Computed values

Calculations on orthorhombic Ni3AuCu2In2 in No. 38 with MACE-MPA-0 (machine-learned potential) yield a volume of 14.6 Å³/atom.